## Sr$_{3}$Ga$_{4}$Al$_{7}$ (space group C2/m)
r2SCAN meta-GGA results
bare plasma frequency ω$_{pl}$: 3.74 eV
Fermi velocity v$_{F}$ (rms): 6.47 ×10⁵ m/s
ρλ: 24.5 ×10⁻¹⁶ Ω m²
minimum plasma frequency: 3.17 eV
highest plasma frequency ω$_{p}$ in any direction: 4.13 eV
resistivity scaling figure of merit ρλ for the best axis: 19.8 ×10⁻¹⁶ Ω m²

## MgPd$_{4}$Ag$_{4}$ (space group I4/mmm)
r2SCAN meta-GGA results
bare plasma frequency ω$_{pl}$: 6.28 eV
Fermi velocity v$_{F}$ (rms): 8.83 ×10⁵ m/s
ρλ: 11.4 ×10⁻¹⁶ Ω m²
minimum plasma frequency: 5.99 eV
highest plasma frequency ω$_{p}$ in any direction: 6.42 eV
resistivity scaling figure of merit ρλ for the best axis: 11.2 ×10⁻¹⁶ Ω m²

## EuMn$_{2}$GeN (space group Cmcm)
r2SCAN meta-GGA results
bare plasma frequency ω$_{pl}$: 1.53 eV
Fermi velocity v$_{F}$ (rms): 1.63 ×10⁵ m/s
ρλ: 43.1 ×10⁻¹⁶ Ω m²
minimum plasma frequency: 0.69 eV
highest plasma frequency ω$_{p}$ in any direction: 2.35 eV
resistivity scaling figure of merit ρλ for the best axis: 21.2 ×10⁻¹⁶ Ω m²

## Zr$_{3}$TlIn$_{2}$ (space group P4/mmm)
r2SCAN meta-GGA results
bare plasma frequency ω$_{pl}$: 4.84 eV
Fermi velocity v$_{F}$ (rms): 5.87 ×10⁵ m/s
ρλ: 13.0 ×10⁻¹⁶ Ω m²
minimum plasma frequency: 3.23 eV
highest plasma frequency ω$_{p}$ in any direction: 5.47 eV
resistivity scaling figure of merit ρλ for the best axis: 10.5 ×10⁻¹⁶ Ω m²